Simulation summary

According to DFT-r2SCAN, In2Mg2Sr (space group P4/nmm, tetragonal) has a worst-axis resistivity scaling figure of merit ρ0 × λ of 28.6 ×10⁻¹⁶ Ω m².
According to DFT-r2SCAN, La6Cu5Al (space group Cmmm) has a worst-axis resistivity scaling figure of merit ρ0 × λ of 17.2 ×10⁻¹⁶ Ω m².
According to DFT-r2SCAN, GaNbNi2 (space group P6_3/mmc, hexagonal) has a worst-axis resistivity scaling figure of merit ρ0 × λ of 28.4 ×10⁻¹⁶ Ω m² and a degree of spin polarization of the current of 16 %.
At the DFT-r2SCAN level, Au2Pt3Ba (space group P6/mmm, hexagonal) shows a worst-axis resistivity scaling figure of merit ρ0 × λ of 20.4 ×10⁻¹⁶ Ω m².